Formula, Symmetry, Case, Functional, Result
FeGa2Al6 intermetallic, P-62m, "(10-10) slab, film thickness 6.1 Å", PBEsol+DMFT, Sommerfeld constant 21.753 mJ/(mol K²)
Cu2HgGeTe2Se2, C2, -, r2SCAN+rVV10, energy above the convex hull 20 meV atom⁻¹; E_coh 3.13 eV per atom; DOS(E_F) 0.01 per eV per atom; unrenormalized Sommerfeld coefficient γ_0 0.16 mJ/(mol K²); density 6.64 g/cc; heat of formation with spin-orbit effects included -0.196 eV per atom